Simulation summary

Q: What does AM05 give for Ta2W3 (R-3m)?
A: The unit-cell volume (hexagonal axes) is 242.1 Å³ and the number of formula units Z is 3.

Q: What does r2SCAN meta-GGA give for MgSnTe2 (R-3m)?
A: The unit cell volume (hexagonal axes, 24 atoms) is 707.6 Å³ and the volume per atom is 29.48 Å³.

Q: What does MEAM (force field) give for Mn3Fe9Co4 (Pmmm)?
A: The conventional cell volume is 187.7 Å³ and the number of formula units Z is 1.

Task: estimate the SevenNet-l3i5 (machine-learned potential) result for Mg5ZnO6 (C2/m).
Answer: volume of the unit cell 233.6 Å³ and number of formula units Z 2